SOGGA predicts that Mn2CoPd3 (Cmmm) (fixed Mn2CoNi3 cell) has a calculated E_gap of 0.00 eV.

r2SCAN+rVV10 gives P-3m1 Ta2C(0001) on C2/c CaGa4O7(100) a minimum distance across the interface d_min of 2.02 angstrom and an interfacial dipole of 0.670 eV.

HSE06 gives Ga(Al) (site 6 of 6) in Al6N2P3As (Cm) (1 out of 18) a substitution energy E_sub of 0.80 eV.

r²SCAN gives YScO2(O2) (Cm) an energy above hull (E_hull) of 76 meV per atom, a cohesive energy of the solid of 6.40 eV per atom and a calculated density of 4.67 g/cm³.

r2SCAN+rVV10 gives the (310) facet of Sc3SbTe3 (Pm-3m) (remark: perhaps lowered by a distortion) a surface formation energy of 0.66 J/m2.

HSE06 predicts that cubic CaGeO3 perovskite has a calculated E_gap of 2.81 eV.

r²SCAN predicts that Li2WO4-IV (C2/c) has an electron density-of-states effective mass of 15 m_e, a CB effective density of states at room temperature of 1.4e+21 per cm³, an energy of the next conduction band above the lowest one of 0.16 eV, a hole effective mass of 3.6 m_e, a m*_DOS,h of 6.5 m_e and an effective density of states at the valence band edge at room temperature of 4.2e+20 per cm³.

r2SCAN, from the Fermi surface gives TaRh4Al5 (P4/mmm) an average plasma frequency ωp of 3.81 eV.

r²SCAN predicts that LiNbO3-type ZnTiO3 (-3% isotropic strain within the (0001) plane) has a unit cell dimension a of 4.930 angstrom, a c lattice constant of 14.15 angstrom, a calculated density of 5.393 g/cm³, a ⟨dNN⟩ of 1.868 angstrom, a minimum first-shell distance around Ti of 1.841 angstrom and a first-shell Ti bond distance (max.) of 1.841 angstrom. As measured, unstrained ZnTiO3 (LiNbO3 type, R3c) has a = 5.095, c = 13.718 Å. As measured, unstrained ZnTiO3 (R-3) has a density of 5.12 g/cm³ (298 K).

r2SCAN+rVV10 with HSE06 band edges gives hexagonal ZnS(10-10) [4H polytype] covered by VNi3(101) (remark: this method failed a lab check: a barrier's change between two metals on one substrate) an electron barrier height of 1.12 eV and a hole barrier height of 2.32 eV.

r2SCAN+rVV10 shifted to the HSE06 gap gives C12H10Cl2N2Zn (P-1) a refractive index n (λ → ∞) of 1.91, a high-frequency dielectric constant ε∞ of 3.63, a RI at 589 nm of 2.05, a long-wavelength birefringence of 0.592, a double refraction for 589 nm light of 0.840 and a photon energy at which the direct absorption coefficient reaches 1 μm⁻¹ of 2.96 eV.

r²SCAN gives EuRuGe (P4/nmm) a plasma frequency of 1.94 eV, a square root of the mean-square Fermi velocity of 2.30 ×10⁵ m/s, a ρ0λ product of 32.7 ×10⁻¹⁶ Ω m², a plasma frequency along the direction where it is lowest of 1.70 eV, a Drude plasma energy (maximum over directions) of 2.04 eV and a ρ × λ (best axis) of 29.5 ×10⁻¹⁶ Ω m².

revTPSS gives rutile WO2 a calculated E_gap of 0.00 eV.

r²SCAN predicts that Sr2CuGe (P21/m) has a Ge quadrupolar coupling constant CQ (absolute value) of 22.9 MHz and a highest ν_NQR(Ge) of 3.82 MHz.

r²SCAN gives pachnolite (NaCaAlF6·H2O) a me* (4° from [10−1]) of 0.54 m_e, a me* (11° from [101]) of 0.55 m_e and an effective electron mass in the b direction of 0.59 m_e.

r²SCAN predicts that ScV2Ge (P4mm) has an enthalpy of formation of -0.26 eV per atom.

r2SCAN+rVV10 predicts that Na2USnSe4 (P2/m) has a U-projected spin moment magnitude from a calculation with spin-orbit coupling of 1.90 μB.

r2SCAN+rVV10 gives C12H32N2O9 (C2) a B/G of 1.99, a speed of sound (longitudinal) of 4.55 km/s, a shear wave velocity of 2.49 km/s, an average acoustic velocity of 2.78 km/s, a T_Debye of 418 K and a minimum lattice thermal conductivity of 1.4 W/mK.

r²SCAN gives LiAcPt2Ge2 (P-3m1) a DOS at EF with SOC of 0.54 per eV per atom.

r2SCAN+U predicts that Tl2YNpCl8 (P2/m) has an EFG tensor eigenvalue Vzz for Tl of 8.82 ×10²¹ V/m², a quadrupole asymmetry parameter for thallium of 0.79, an EFG tensor eigenvalue Vzz for Y of -7.46 ×10²¹ V/m² and a quadrupole asymmetry parameter for yttrium of 0.68.

r2SCAN+rVV10 gives C7H4EuO5P (Pna21) an effective electron mass in the b direction of 33 m_e and an electron effective mass along c of 42 m_e.

Boltzmann equation in the hybrid HSE06 predicts that Al2Ge2O7 (C2/c) (temperature: 300) has a direction-averaged lattice thermal conductivity κ_lat at room temperature from the HSE06 phonon BTE of 12.73 W/mK, a min. principal κL (300 K, BTE, HSE06) of 12.21 W/mK, a ratio of κL along the most conductive direction to that along the least conductive at room temperature (Boltzmann transport, HSE06) of 1.07, a HSE06-BTE average phonon linewidth normalized by frequency at room temperature of 1.23 % and a fractional contribution of the wave-like channel to κph at room temperature (BTE, HSE06 force constants) of 4.38 %.

r²SCAN gives Th2OsInPb (P21/m) an unscreened intraband plasma energy of 3.62 eV, a smallest eigenvalue of the unscreened plasma frequency tensor of 2.55 eV, a first (lowest) plasmon energy of 13.14 eV, a plasmonic figure of merit −ε′/ε″ at 633 nm of 0.19, a fraction of incident sunlight absorbed by an opaque specimen of 38 % and a luminous transmittance of a 10 nm thick film of 23 %.

HSE06 with spin–orbit coupling predicts that conduction-band electrons in Rb2PbCl6 (Fm-3m) has a thermopower S with 1e+18 carriers/cm³ at 600 K of -470 uV/K, a thermopower S with 1e+19 carriers/cm³ at 600 K of -275 uV/K and a thermopower S with 1e+20 carriers/cm³ at 600 K of -109 uV/K.